At the r2SCAN meta-GGA level, Fe4Pt5Zn in P4/mmm shows a unit cell volume (Z = 1) of 139.5 Å³. According to HSE06+D3(BJ), HfMoS3Te in P3m1 has a volume of the conventional unit cell (Z = 1) of 118.1 Å³. At the MACE-MPA-0+D3(BJ) (machine-learned potential) level, PbTi₂SnO₆ in P4/mmm shows a cell volume V (10 atoms) of 121.9 Å³. According to DFT (PBEsol), TiWO5 in Pmn21 has a unit cell volume (14 atoms) of 183.4 Å³. According to revPBE, magnesite (MgCO₃) in R3̄c has a unit cell volume (hexagonal axes, Z = 6) of 299.4 Å³. At the PET-MAD-S 1.6 (machine-learned potential) level, V4C3 in C2/m shows a volume of the unit cell (14 atoms) of 137.8 Å³ and a volume per atom of 9.846 Å³. At the r2SCAN meta-GGA level, Ga₃P₂As in P3m1 shows a unit cell volume (Z = 1) of 126.3 Å³ and a volume per atom of 21.06 Å³. At the PBE0 level, Tl2SeO4 in Pnma (remark: it relaxed far from the starting structure) shows a unit cell volume of 565.3 Å³, a number of atoms in the cell of 28 and a volume per atom of 20.19 Å³. According to r²SCAN+U, RaFe₂CmO₅ in P4/mmm has a cell volume V (9 atoms) of 122.7 Å³. At the PET-OMat-S (machine-learned potential) level, CoPt2Cu4 in Immm shows a unit cell volume of 181.5 Å³ and a number of atoms in the cell of 14. At the DFT (PBEsol) level, CsAsI₄ in Cmmm shows a volume of the unit cell of 579.7 Å³ and a number of formula units Z of 2. At the PET-OMat-S (machine-learned potential) level, half-Heusler HfNiSn shows a unit-cell volume of 227.3 Å³ and a number of formula units Z of 4. According to PBE+D3(BJ), ZrTaSe₄ in P3̄m1 has a unit cell volume of 134.8 Å³, a number of atoms in the cell of 6 and a volume per atom of 22.47 Å³. At the r2SCAN meta-GGA level, SrTiN2 in P4/nmm shows a volume of the unit cell (8 atoms) of 116.4 Å³. According to PET-OMat-S (machine-learned potential), InGa₂N₃ in P3m1 has a unit cell volume (Z = 2) of 158.1 Å³. At the r2SCAN meta-GGA level, Sc₆SbO₁₂ in R3̄ shows a unit cell volume (hexagonal axes, Z = 3) of 650.4 Å³ and a volume per atom of 11.41 Å³.